r²SCAN+rVV10 gives LiAgNb2O6 (R3) a conventional cell volume (hexagonal axes) of 345.0 Å³ and a number of atoms in the cell of 30.
r2SCAN predicts that RbLi3S2 (C2/m) has a volume of the unit cell of 496.3 Å³ and a number of formula units Z of 4.
r2SCAN gives BaNi2Ge2O7 (#139) (remark: not the ground state) a cell volume V of 257.2 Å³ and a number of formula units Z of 2.
PBE gives Ruddlesden–Popper Ba3Zr2O7 a volume of the unit cell (24 atoms) of 392.1 Å³.
EAM (force field) gives TaPt8 (#139) a cell volume (18 atoms) of 276.5 Å³.
PBEsol+D3(BJ) gives ordered Cd0.25Hg0.75Te (#215) a conventional cell volume (8 atoms) of 265.0 Å³ and a volume per atom of 33.13 Å³.
r2SCAN gives SrCaSn6 (#166) a cell volume (hexagonal axes) of 1378 Å³ and a number of formula units Z of 6.
HSE06 predicts that spinel ZnGa2O4 (Fd-3m) has a unit cell volume (56 atoms) of 582.7 Å³.
r2SCAN predicts that Ni9Sb4As6 (#11) has a volume of the unit cell of 605.0 Å³ and a number of formula units Z of 2.
LDA gives Li2CdSn (#216) a conventional cell volume (Z = 4) of 288.9 Å³ and a volume per atom of 18.06 Å³.
HSE06 gives Hg4BeSTe4 (#8) (remark: doubtful: the k-mesh, or the interpolation on it, may be too coarse) a unit cell volume (20 atoms) of 614.5 Å³.
r2SCAN predicts that YbTcO3 (R3c) has a conventional cell volume (hexagonal axes, Z = 6) of 360.6 Å³ and a volume per atom of 12.02 Å³.
r²SCAN+U predicts that K2Tl2Ni3Cl10 (#139) has a unit cell volume (Z = 2) of 813.3 Å³.
PBEsol predicts that cubic MoO3 has a unit cell volume of 54.37 Å³, a number of atoms in the cell of 4 and a volume per atom of 13.59 Å³.
mBEEF predicts that AlB2-type MgB2 (P6/mmm) has a unit-cell volume (3 atoms) of 28.32 Å³.
r2SCAN predicts that Mg2InN (#194) has a unit cell volume (Z = 2) of 135.8 Å³.
PBEsol predicts that BeMg3Se2Te2 (#25) has a conventional cell volume (Z = 1) of 214.5 Å³ and a volume per atom of 26.82 Å³.
r2SCAN gives CsNpO4 (#14) a conventional cell volume (12 atoms) of 226.2 Å³.
PET-OMat-S (machine-learned potential) gives MgTe (F-43m) a unit cell volume (Z = 4) of 276.3 Å³.
PBEsol predicts that BaCaTi2O6 (#8) (remark: doubtful: it relaxed to a cell whose proportions differ from the given one's by over 8%) has a conventional cell volume of 241.3 Å³ and a number of formula units Z of 2.
PBEsol predicts that MgLaNi2P2 (#164) has a volume of the unit cell (6 atoms) of 93.48 Å³.
r²SCAN+rVV10 gives Nd2SeS2 (Pnma) a volume of the unit cell of 489.4 Å³ and a number of atoms in the cell of 20.
PBEsol gives Ta3Ge4Si2 (#5) a unit-cell volume (Z = 2) of 276.3 Å³ and a volume per atom of 15.35 Å³.
r²SCAN+rVV10 predicts that Ag4I3Cl (Pm-3m) has a cell volume V of 210.6 Å³, a number of atoms in the cell of 8 and a volume per atom of 26.32 Å³.
PET-OMat-S (machine-learned potential) gives Sr2TaPt4Si3 (#115) a unit cell volume (10 atoms) of 192.5 Å³.
r2SCAN gives Mn (#225) a unit cell volume of 41.61 Å³ and a number of atoms in the cell of 4.
BEEF-vdW gives Ti6N (#162) a unit cell volume (7 atoms) of 108.1 Å³.
r2SCAN gives Ba4ZrN4 (#2) a volume of the conventional unit cell (Z = 2) of 406.4 Å³.
PET-MAD-S 1.6 (machine-learned potential) gives Pb2HfSnO6 (#123) a conventional cell volume (10 atoms) of 138.3 Å³.
BEEF-vdW predicts that NaAl2TaO6 (#148) has a conventional cell volume (hexagonal axes) of 339.7 Å³, a number of atoms in the cell of 30 and a volume per atom of 11.32 Å³.
r2SCAN predicts that Mg3FePt12 (#123) has a conventional cell volume of 240.5 Å³ and a number of formula units Z of 1.
PBEsol gives Y2GaInN4 (R-3m) a volume of the unit cell (hexagonal axes) of 302.3 Å³ and a number of formula units Z of 3.